Simulation summary

When monoclinic Ca3MgPNI2 [Pm, No. 6] is calculated with PET-MAD-S 1.6+D3(BJ) (machine-learned potential), the unit cell volume (8 atoms) is 195.5 Å³.
When HfCu2In [Fm-3m] is calculated with PET-MAD-S 1.6 (machine-learned potential), the unit cell volume is 256.3 Å³, the number of formula units Z is 4 and the volume per atom is 16.02 Å³.
When YNbO4 [P-4m2] is calculated with DFT (LDA), the unit cell volume (6 atoms) is 66.72 Å³.
We ran MACE-MPA-0 (machine-learned potential) on rhombohedral scandium aluminum gallium oxide Sc2AlGaO6 [R3, No. 146] and found that its unit cell volume (hexagonal axes) is 315.2 Å³ and its number of formula units Z is 3.
When rhombohedral aluminum sulfide Al2S3 [R-3c, No. 167] is calculated with DFT-PBEsol, the unit cell volume (hexagonal axes, 30 atoms) is 514.2 Å³.
When tetragonal In2OTe2 [I4_1md, No. 109] is calculated with r2SCAN+D3(BJ), the unit cell volume (Z = 4) is 782.2 Å³.
We ran r2SCAN+rVV10 on Pr(CN2)F [Cmcm] and found that its unit cell volume is 254.0 Å³ and its number of formula units Z is 4.
When monoclinic yttrium scandium aluminum nitride YSc2AlN4 [P2/m, No. 10] is calculated with PET-OMAD-S (machine-learned potential), the unit cell volume (Z = 1) is 90.93 Å³.
When tetragonal CaYPt2 intermetallic [P4/mmm, No. 123] is calculated with SG4, the unit cell volume is 82.42 Å³ and the number of atoms in the cell is 4.
We ran DFT (LDA) on RbOsF6 [R-3m] and found that its unit cell volume (hexagonal axes) is 350.4 Å³, its number of formula units Z is 3 and its volume per atom is 14.60 Å³.
We ran DFT-r2SCAN on tetragonal Cu2CdSiSe4 [I-42m, No. 121] and found that its unit cell volume is 358.1 Å³ and its number of formula units Z is 2.
When monoclinic strontium zinc oxide Sr5ZnO6 [C2/m, No. 12] is calculated with rigid-ion Morse (force field), the unit cell volume is 378.6 Å³, the number of formula units Z is 2 and the volume per atom is 15.78 Å³.